rhombohedral Sc-Hf-Mo compound ScHf3Mo8 in R3m, rhombohedral
functional: r²SCAN
plasma frequency ω_p: 4.84 eV
root-mean-square Fermi velocity: 5.62 ×10⁵ m/s
interconnect figure of merit ρλ: 12.5 ×10⁻¹⁶ Ω m²
lowest plasma frequency ω_p: 4.42 eV
ω_p,max: 5.04 eV
figure of merit ρλ along the optimal transport axis: 11.6 ×10⁻¹⁶ Ω m²

orthorhombic Cr-Mn-Ir compound Cr5MnIr6 in Immm, orthorhombic
functional: r²SCAN
plasma frequency ω_p: 4.13 eV
root-mean-square Fermi velocity: 2.72 ×10⁵ m/s
interconnect figure of merit ρλ: 8.94 ×10⁻¹⁶ Ω m²
lowest plasma frequency ω_p: 3.65 eV
ω_p,max: 4.82 eV
figure of merit ρλ along the optimal transport axis: 7.02 ×10⁻¹⁶ Ω m²

tetragonal Sc-Co-Ni compound Sc2CoNi in P4/mmm, tetragonal
functional: r²SCAN
plasma frequency ω_p: 5.26 eV
root-mean-square Fermi velocity: 6.43 ×10⁵ m/s
interconnect figure of merit ρλ: 11.6 ×10⁻¹⁶ Ω m²
lowest plasma frequency ω_p: 5.04 eV
ω_p,max: 5.68 eV
figure of merit ρλ along the optimal transport axis: 9.49 ×10⁻¹⁶ Ω m²

orthorhombic La-Rh-In compound La11Rh4In9 in Cmmm, orthorhombic
functional: r²SCAN
plasma frequency ω_p: 2.41 eV
root-mean-square Fermi velocity: 2.96 ×10⁵ m/s
interconnect figure of merit ρλ: 27.5 ×10⁻¹⁶ Ω m²
lowest plasma frequency ω_p: 1.62 eV
ω_p,max: 3.35 eV
figure of merit ρλ along the optimal transport axis: 15.5 ×10⁻¹⁶ Ω m²

orthorhombic strontium rhodium silicide Sr2RhSi in Amm2, orthorhombic
functional: r²SCAN
plasma frequency ω_p: 3.53 eV
root-mean-square Fermi velocity: 5.49 ×10⁵ m/s
interconnect figure of merit ρλ: 23.7 ×10⁻¹⁶ Ω m²
lowest plasma frequency ω_p: 1.45 eV
ω_p,max: 5.71 eV
figure of merit ρλ along the optimal transport axis: 9.90 ×10⁻¹⁶ Ω m²

Bi4InS7 in Cm
functional: r2SCAN+rVV10
plasma frequency ω_p: 2.12 eV
root-mean-square Fermi velocity: 3.38 ×10⁵ m/s
interconnect figure of merit ρλ: 39.4 ×10⁻¹⁶ Ω m²
lowest plasma frequency ω_p: 1.57 eV
ω_p,max: 2.47 eV
figure of merit ρλ along the optimal transport axis: 30.1 ×10⁻¹⁶ Ω m²

tetragonal Ca5Ge3H in I4/mcm, tetragonal
functional: r²SCAN
plasma frequency ω_p: 1.39 eV
root-mean-square Fermi velocity: 2.08 ×10⁵ m/s
interconnect figure of merit ρλ: 57.7 ×10⁻¹⁶ Ω m²
lowest plasma frequency ω_p: 1.13 eV
ω_p,max: 1.81 eV
figure of merit ρλ along the optimal transport axis: 35.3 ×10⁻¹⁶ Ω m²

NiPt6Si2 in C2/m
functional: r²SCAN
plasma frequency ω_p: 4.63 eV
root-mean-square Fermi velocity: 5.06 ×10⁵ m/s
interconnect figure of merit ρλ: 12.7 ×10⁻¹⁶ Ω m²
lowest plasma frequency ω_p: 4.17 eV
ω_p,max: 4.98 eV
figure of merit ρλ along the optimal transport axis: 10.9 ×10⁻¹⁶ Ω m²

Ti2PdSn in P4/mmm
functional: r²SCAN
plasma frequency ω_p: 4.29 eV
root-mean-square Fermi velocity: 4.64 ×10⁵ m/s
interconnect figure of merit ρλ: 13.4 ×10⁻¹⁶ Ω m²
lowest plasma frequency ω_p: 3.33 eV
ω_p,max: 4.69 eV
figure of merit ρλ along the optimal transport axis: 11.5 ×10⁻¹⁶ Ω m²

tetragonal In-Ga-Sn compound In8GaSn5 in I-4, tetragonal
functional: r²SCAN
plasma frequency ω_p: 4.88 eV
root-mean-square Fermi velocity: 7.00 ×10⁵ m/s
interconnect figure of merit ρλ: 15.3 ×10⁻¹⁶ Ω m²
lowest plasma frequency ω_p: 4.60 eV
ω_p,max: 5.40 eV
figure of merit ρλ along the optimal transport axis: 13.6 ×10⁻¹⁶ Ω m²

tetragonal Ba-Ir-Pd-Ga compound BaIrPdGa2 in P4/nmm, tetragonal
functional: r²SCAN
plasma frequency ω_p: 4.01 eV
root-mean-square Fermi velocity: 4.84 ×10⁵ m/s
interconnect figure of merit ρλ: 15.5 ×10⁻¹⁶ Ω m²
lowest plasma frequency ω_p: 2.95 eV
ω_p,max: 4.45 eV
figure of merit ρλ along the optimal transport axis: 12.8 ×10⁻¹⁶ Ω m²

rhombohedral silver uranium fluoride Ag6UF12 in R-3, rhombohedral
functional: r²SCAN
plasma frequency ω_p: 0.38 eV
root-mean-square Fermi velocity: 0.53 ×10⁵ m/s
interconnect figure of merit ρλ: 194 ×10⁻¹⁶ Ω m²
lowest plasma frequency ω_p: 0.26 eV
ω_p,max: 0.42 eV
figure of merit ρλ along the optimal transport axis: 157 ×10⁻¹⁶ Ω m²

orthorhombic indium chromium fluoride In2Cr2F7 in Cmmm, orthorhombic
functional: r2SCAN+U
plasma frequency ω_p: 2.09 eV
root-mean-square Fermi velocity: 4.00 ×10⁵ m/s
interconnect figure of merit ρλ: 45.4 ×10⁻¹⁶ Ω m²
lowest plasma frequency ω_p: 0.20 eV
ω_p,max: 3.53 eV
figure of merit ρλ along the optimal transport axis: 15.8 ×10⁻¹⁶ Ω m²

hexagonal Y-Ni-Ga compound Y2Ni3Ga6 in P-62m, hexagonal
functional: r²SCAN
plasma frequency ω_p: 3.45 eV
root-mean-square Fermi velocity: 3.92 ×10⁵ m/s
interconnect figure of merit ρλ: 17.9 ×10⁻¹⁶ Ω m²
lowest plasma frequency ω_p: 2.82 eV
ω_p,max: 4.46 eV
figure of merit ρλ along the optimal transport axis: 11.1 ×10⁻¹⁶ Ω m²

tetragonal strontium magnesium platinum arsenide Sr2MgPt3As4 in P-4m2, tetragonal
functional: r²SCAN
plasma frequency ω_p: 3.83 eV
root-mean-square Fermi velocity: 7.04 ×10⁵ m/s
interconnect figure of merit ρλ: 24.3 ×10⁻¹⁶ Ω m²
lowest plasma frequency ω_p: 2.44 eV
ω_p,max: 4.36 eV
figure of merit ρλ along the optimal transport axis: 19.1 ×10⁻¹⁶ Ω m²

Pd3CuZn4 in P4/mmm
functional: r²SCAN
plasma frequency ω_p: 6.89 eV
root-mean-square Fermi velocity: 9.87 ×10⁵ m/s
interconnect figure of merit ρλ: 10.9 ×10⁻¹⁶ Ω m²
lowest plasma frequency ω_p: 6.67 eV
ω_p,max: 7.31 eV
figure of merit ρλ along the optimal transport axis: 10.3 ×10⁻¹⁶ Ω m²

orthorhombic holmium palladium silicide HoPd2Si in Pnma, orthorhombic
functional: r²SCAN
plasma frequency ω_p: 2.46 eV
root-mean-square Fermi velocity: 3.53 ×10⁵ m/s
interconnect figure of merit ρλ: 31.0 ×10⁻¹⁶ Ω m²
lowest plasma frequency ω_p: 1.95 eV
ω_p,max: 2.97 eV
figure of merit ρλ along the optimal transport axis: 22.0 ×10⁻¹⁶ Ω m²

monoclinic Mg-In-Sn compound MgInSn4 in C2/m, monoclinic
functional: r²SCAN
plasma frequency ω_p: 7.37 eV
root-mean-square Fermi velocity: 10.9 ×10⁵ m/s
interconnect figure of merit ρλ: 10.5 ×10⁻¹⁶ Ω m²
lowest plasma frequency ω_p: 6.49 eV
ω_p,max: 7.84 eV
figure of merit ρλ along the optimal transport axis: 9.38 ×10⁻¹⁶ Ω m²

cubic lithium ruthenium palladium silicide LiRuPdSi in F-43m, cubic
functional: r²SCAN
plasma frequency ω_p: 6.18 eV
root-mean-square Fermi velocity: 7.96 ×10⁵ m/s
interconnect figure of merit ρλ: 10.4 ×10⁻¹⁶ Ω m²

Ce3Y5N8 in R-3m
functional: r²SCAN
plasma frequency ω_p: 2.73 eV
root-mean-square Fermi velocity: 3.59 ×10⁵ m/s
interconnect figure of merit ρλ: 32.3 ×10⁻¹⁶ Ω m²
spin polarization of the current: -41 %

tetragonal strontium palladium tin arsenide SrPd2SnAs in P4/nmm, tetragonal
functional: r²SCAN
plasma frequency ω_p: 4.80 eV
root-mean-square Fermi velocity: 6.57 ×10⁵ m/s
interconnect figure of merit ρλ: 14.8 ×10⁻¹⁶ Ω m²
lowest plasma frequency ω_p: 2.87 eV
ω_p,max: 5.52 eV
figure of merit ρλ along the optimal transport axis: 11.2 ×10⁻¹⁶ Ω m²

monoclinic Ca-Ni-Au compound Ca3NiAu in C2/m, monoclinic
functional: r²SCAN
plasma frequency ω_p: 2.77 eV
root-mean-square Fermi velocity: 3.39 ×10⁵ m/s
interconnect figure of merit ρλ: 24.4 ×10⁻¹⁶ Ω m²
lowest plasma frequency ω_p: 2.66 eV
ω_p,max: 2.85 eV
figure of merit ρλ along the optimal transport axis: 20.3 ×10⁻¹⁶ Ω m²

orthorhombic Tm-Pd-Ga compound TmPdGa in Pnma, orthorhombic
functional: r²SCAN
plasma frequency ω_p: 4.22 eV
root-mean-square Fermi velocity: 5.06 ×10⁵ m/s
interconnect figure of merit ρλ: 14.7 ×10⁻¹⁶ Ω m²
lowest plasma frequency ω_p: 3.35 eV
ω_p,max: 4.68 eV
figure of merit ρλ along the optimal transport axis: 11.9 ×10⁻¹⁶ Ω m²

monoclinic Sc6C2PS3 in C2/m, monoclinic
functional: r²SCAN
plasma frequency ω_p: 3.17 eV
root-mean-square Fermi velocity: 5.83 ×10⁵ m/s
interconnect figure of merit ρλ: 29.3 ×10⁻¹⁶ Ω m²
lowest plasma frequency ω_p: 2.89 eV
ω_p,max: 3.39 eV
figure of merit ρλ along the optimal transport axis: 26.0 ×10⁻¹⁶ Ω m²